Simulation summary

PET-OMat-S (machine-learned potential) predicts that zincblende cadmium(II) sulfide has a volume of the unit cell (Z = 4) of 209.2 Å³ and a volume per atom of 26.14 Å³.
PET-OMat-S+D3(BJ) (machine-learned potential) gives Ag4Zn2Si2Se3S5 in P1 a volume of the unit cell (16 atoms) of 345.7 Å³ and a volume per atom of 21.61 Å³.
MACE-MPA-0 (machine-learned potential) predicts that Ga5In2P4Sb3 in R3m has a volume of the unit cell (hexagonal axes, 42 atoms) of 1097 Å³ and a volume per atom of 26.12 Å³.
HSE gives wurtzite-kesterite AZTS a volume of the unit cell (Z = 2) of 373.7 Å³.
r²SCAN gives BaThB2C2 in No. 12 a volume of the unit cell (24 atoms) of 436.8 Å³ and a volume per atom of 18.20 Å³.
PBE+D3(BJ) gives ScSbSeTe2 in No. 160 a volume of the unit cell (hexagonal axes) of 416.1 Å³ and a number of formula units Z of 3.
Stillinger-Weber (force field) gives Cd3SSeTe in No. 44 a volume of the unit cell of 343.7 Å³, a number of formula units Z of 2 and a volume per atom of 28.64 Å³.
GGA-PBEsol predicts that CaCuP in No. 194 has a volume of the unit cell of 107.0 Å³, a number of atoms in the cell of 6 and a volume per atom of 17.84 Å³.
SCAN+rVV10 predicts that Rb4TeSeS4 in No. 8 has a volume of the unit cell of 619.2 Å³ and a number of atoms in the cell of 20.
mBEEF gives Ba2TlSbO6 in No. 87 a volume of the unit cell (Z = 2) of 302.1 Å³.
HSE gives La2Ni2O5 in No. 15 a volume of the unit cell (36 atoms) of 458.1 Å³ and a volume per atom of 12.73 Å³.
r2SCAN+rVV10 predicts that Ge2Sc2Te5 in P-3m1 has a volume of the unit cell (Z = 1) of 256.5 Å³.
OFR2 gives TiWPtAl3 in No. 38 a volume of the unit cell (12 atoms) of 178.8 Å³.
r2SCAN+D3(BJ) gives Pd3V2S8 in P-3m1 a volume of the unit cell of 287.5 Å³ and a number of atoms in the cell of 13.
MACE-MPA-0 (machine-learned potential) predicts that CoAgCu3 in R3m has a volume of the unit cell (hexagonal axes, 15 atoms) of 197.3 Å³.
GGA-PBE predicts that LiSrAs in No. 62 has a volume of the unit cell of 281.5 Å³, a number of atoms in the cell of 12 and a volume per atom of 23.46 Å³.